{"formula": "IrNiCoCu", "sg": "P3m1", "xc": "DFT (r2SCAN)", "remark": "another spin order may be lower", "total magnetic moment per formula unit [μB]": 3.22}
{"formula": "millerite (NiS)", "sg": "R3m", "xc": "DFT (PBE)", "magnetic moment [μB/formula unit]": 0.00}
{"formula": "ilmenite-type manganese titanate", "xc": "r²SCAN+U", "net moment per formula unit [μB]": 0.00}
{"formula": "Sr2Mg3Ag", "sg": "R-3m", "xc": "DFT (PBE)", "total magnetic moment per formula unit [μB]": 0.00}
{"formula": "Rb2Bi6O3S6Cl2", "sg": "P-1, #2", "xc": "r²SCAN+rVV10", "total magnetic moment per formula unit [μB]": 0.00}
{"formula": "L10 MnGa", "sg": "P4/mmm, #123", "xc": "DFT (r2SCAN)", "net magnetic moment per formula unit [μB]": 0.00}
{"formula": "CeReFeB6", "sg": "Imm2", "xc": "DFT (r2SCAN)", "net magnetic moment per formula unit [μB]": 0.00}
{"formula": "PdRhCo3", "sg": "Cmmm, #65", "xc": "DFT (PBEsol)", "remark": "another spin order may be lower", "total spin moment per formula unit [μB]": 6.07}
{"formula": "stannite Cu2ZnSiTe4", "xc": "DFT (r2SCAN)", "net magnetic moment per formula unit [μB]": 0.00}
{"formula": "Y4Au2O", "sg": "P21/m, #11", "xc": "DFT (r2SCAN)", "net moment per formula unit [μB]": 0.24}
{"formula": "Ga8Al7PbAs16", "sg": "Fmm2", "xc": "DFT (r2SCAN)", "magnetic moment per formula unit [μB]": 0.00}
{"formula": "boron trifluoride", "sg": "P3121, #152", "xc": "r²SCAN+D4", "total spin moment [μB/formula unit]": 0.00}
{"formula": "K2FeS2F", "sg": "P-3m1, #164", "xc": "DFT (r2SCAN)", "magnetic moment [μB/formula unit]": 0.00}
{"formula": "Rb15Ag8Tb8CuCl48", "sg": "Fmm2, #42", "xc": "r²SCAN+rVV10", "remark": "4f moments left out", "net moment per formula unit [μB]": 0.00}
{"formula": "Sc6Os6Ga16Sn", "sg": "Fm-3m, #225", "xc": "DFT (r2SCAN)", "magnetic moment [μB/formula unit]": 0.00}
{"formula": "zinc indium sulfide", "sg": "P4122, #91", "xc": "r²SCAN+rVV10", "magnetic moment per formula unit [μB]": 0.00}